Simulation summary

NiRuZnGa (Pmmm) by r²SCAN → product of resistivity and electron mean free path along the least favourable axis 17.6 ×10⁻¹⁶ Ω m²
La₃Pd₂Zn₄ (C2/m) by r²SCAN → product of resistivity and electron mean free path along the least favourable axis 19.9 ×10⁻¹⁶ Ω m²
Tb₃Tl₅ (Cmcm) by r²SCAN → product of resistivity and electron mean free path along the least favourable axis 26.7 ×10⁻¹⁶ Ω m²
BaNiCuSi (P6₃mc) by r²SCAN → product of resistivity and electron mean free path along the least favourable axis 93.3 ×10⁻¹⁶ Ω m²
Ti₂TaSi₂ (P4/mbm) by r²SCAN → product of resistivity and electron mean free path along the least favourable axis 23.2 ×10⁻¹⁶ Ω m²
Cu₃TiTe₂S₂ (Cmm2) by r²SCAN → product of resistivity and electron mean free path along the least favourable axis 106 ×10⁻¹⁶ Ω m²
AgZn₆Ga (Amm2) by r²SCAN → product of resistivity and electron mean free path along the least favourable axis 9.31 ×10⁻¹⁶ Ω m²
Nd₃Cu₄Ge₄ (Immm) by r²SCAN → product of resistivity and electron mean free path along the least favourable axis 46.7 ×10⁻¹⁶ Ω m²
PtGaCrO6 (P42nm) by r²SCAN → product of resistivity and electron mean free path along the least favourable axis 797 ×10⁻¹⁶ Ω m², spin polarization of the current 100 %
Zr2Ni2Pd2InAl (P-4m2) by r²SCAN → product of resistivity and electron mean free path along the least favourable axis 13.1 ×10⁻¹⁶ Ω m²
Ti4N (Cmmm) by r²SCAN → product of resistivity and electron mean free path along the least favourable axis 29.7 ×10⁻¹⁶ Ω m²
SmRh₄B₄ (P4₂/nmc) by r²SCAN → product of resistivity and electron mean free path along the least favourable axis 20.7 ×10⁻¹⁶ Ω m²
Ca₂Ni₃RhSn₄ (P-4m2) by r²SCAN → product of resistivity and electron mean free path along the least favourable axis 31.3 ×10⁻¹⁶ Ω m², spin polarization of the current 11 %
Mg5Zn4Sn (P4/mmm) by r²SCAN → product of resistivity and electron mean free path along the least favourable axis 10.6 ×10⁻¹⁶ Ω m²
Hf₂ZrPd (P4/mmm) by r²SCAN → product of resistivity and electron mean free path along the least favourable axis 13.3 ×10⁻¹⁶ Ω m²
Y₂NiRu₃ (R-3m) by r²SCAN → product of resistivity and electron mean free path along the least favourable axis 79.7 ×10⁻¹⁶ Ω m²
CrNi₁₂Ge₃ (P4/mmm) by r²SCAN → product of resistivity and electron mean free path along the least favourable axis 39.2 ×10⁻¹⁶ Ω m², spin polarization of the current 21 %
Sc₃Au₂Sn₃ (P-62m) by r²SCAN → product of resistivity and electron mean free path along the least favourable axis 20.2 ×10⁻¹⁶ Ω m²
CuZnAl (Imm2) by r²SCAN → product of resistivity and electron mean free path along the least favourable axis 25.4 ×10⁻¹⁶ Ω m²
Y₅MgIn₆ (Immm) by r²SCAN → product of resistivity and electron mean free path along the least favourable axis 33.4 ×10⁻¹⁶ Ω m²
BaCa₂LaIr (P4/mmm) by r²SCAN → product of resistivity and electron mean free path along the least favourable axis 25.3 ×10⁻¹⁶ Ω m²
La₂Ni₃CuSb₄ (P-4m2) by r²SCAN → product of resistivity and electron mean free path along the least favourable axis 35.9 ×10⁻¹⁶ Ω m²
V₆Mo (R-3) by r²SCAN → product of resistivity and electron mean free path along the least favourable axis 6.06 ×10⁻¹⁶ Ω m²
BaAl₂Sn₂ (P4/nmm) by r²SCAN → product of resistivity and electron mean free path along the least favourable axis 105 ×10⁻¹⁶ Ω m²